DFT results

| crystal | symmetry | functional | color coordinate difference a* − b* |
|---|---|---|---|
| Sr2ZnAl | Amm2 | r2SCAN meta-GGA | 16.5 |